CaMoB4 (P6/mmm) by DFT-r2SCAN (remark: doubtful: two programs disagree under PBEsol) => phonon-induced electrical resistivity parallel to the basal plane at 300 K 11.26 μΩ·cm, 300 K lattice-scattering resistivity along c 44.59 μΩ·cm, electron-phonon coupling strength λ 0.391